r2SCAN+rVV10 run on Br2 I2 Pb1 Rb2 (space group I4/mmm) finished: field gradient Vzz (I) = 15.9 ×10²¹ V/m², field gradient's asymmetry (I) = 0.00, quadrupole coupling size (I) = 264 MHz, highest NQR line (I) = 79.2 MHz, field gradient Vzz (Br) = 17.5 ×10²¹ V/m², field gradient's asymmetry (Br) = 0.33
r2SCAN+SOC run on Br1 H1 Hf1 Se1 (space group R3m), two-dimensional crystal, 2-layer stack finished: calculated smallest direct gap = 1.061 eV
r2SCAN with HSE06 band edges run on Ca1 Ge1 Mg3 N4 (space group Cm), Al_{Mg}, Wyckoff 2a, (x, y, z) = (0.79, 0, 0.15), μi fixed by the compound's decomposition products finished: formation energy with Fermi level at valence band top (charge +1) = -1.09 eV, formation energy with Fermi level at valence band top (charge 0) = 1.21 eV, formation energy with Fermi level at valence band top (charge -1) = 3.79 eV
hybrid DFT (HSE06) run on aluminum nitride (AlN), Be_{Al} finished: transition level above valence band (0/-1) = 1.01 eV, transition level below conduction band (0/-1) = 4.58 eV
DFT (r2SCAN) run on C1 Si3 (space group P2/m) finished: density = 2.664 g/cm³, mean distance to the nearest neighbour = 1.958 Å, lattice constant a = 5.825 Å, lattice constant b = 3.401 Å, lattice constant c = 6.061 Å, β of the conventional cell = 91.63 °
DFT (r2SCAN) run on Ge1 Hf1 O8 Ti2 (space group Cmmm) finished: volume = 11 Å³/atom
DFT (r2SCAN) run on Au1 Ga1 Sb1 (space group P-1) finished: nearest neighbours (Ga–Ga) = 2.53 Å, nearest neighbours (Au–Ga) = 2.61 Å, nearest neighbours (Au–Sb) = 2.72 Å
DFT (r2SCAN) run on τ1-Fe₃Al₃Si₂ finished: elastic constant (C44) = 103 GPa, elastic constant (C55) = 89.9 GPa, elastic constant (C66) = 101 GPa, elastic constant (C14) = 6.0 GPa, elastic constant (C15) = 13.4 GPa, elastic constant (C16) = -18.5 GPa
LDA+SOC run on F2 I1 K1 (space group P6₃/mmc), (10-10) plane strained biaxially by +3% finished: lowest optical phonon at the zone centre (negative if imaginary) = -38.82 cm⁻¹
DFT (r2SCAN) run on Mg5AuGa2 (space group Pbam) finished: unscreened plasma energy of free electrons = 5.84 eV, least unscreened plasma energy over polarisations = 5.39 eV, lowest plasmon = 11.97 eV, plasmonic quality −ε1/ε2 at 633 nm = 1.1, sunlight absorbed by an opaque piece = 19 %, daylight through a 10 nm film = 16 %
r2SCAN + spin-orbit coupling run on Ge1 S7 Sb4 (space group P2₁/m) (remark: The undoped crystal's own electrons and holes change the coefficient by 10 μV/K or more up to 10¹⁸ per cm³ at 900 K, and the second set's often at heavier doping and lower temperature too. Those values hang on the gap, and on giving electrons and holes the same relaxation time. r2SCAN usually makes a gap too narrow. HSE06 gives these bands a gap of 1.58 eV) finished: undoped Seebeck coefficient with scattering by density of states (600 K) = -895 μV/K, undoped Seebeck coefficient with scattering by density of states (900 K) = -613 μV/K
DFT (PBEsol) run on La1 Mo1 N3 (space group Ama2) finished: volume = 16 Å³/atom
r2SCAN+rVV10 run on Bi2 Te1 Y3 (space group P-3m1) finished: net magnetic moment = 0.0 μB/atom
DFT (r2SCAN) run on iron diboride (FeB₂) (space group P6₃/mmc), (10-10) face, 9.6 Å thick finished: density of states within about 0.2 eV of the Fermi level = 0.225 states/eV per atom, spin polarisation near the Fermi level = -8.40 %, largest spin moment on one atom = 2.135 μB
DFT (r2SCAN) run on Ga4 Pt3 Ti1 Y2 (space group P-4m2) finished: electrons per atom (filled shells, Ga 4s) = 1.1, band centre from the Fermi level (filled shells, Ga 4s) = -6.94 eV, electrons per atom (filled shells, Ga 4p) = 2.3, band centre from the Fermi level (filled shells, Ga 4p) = -3.17 eV
r2SCAN0 run on ordered Mg₀.₇₅Hg₀.₂₅Se (space group P-43m), (111) plane strained biaxially by +2.4% finished: calculated band gap = 2.9 eV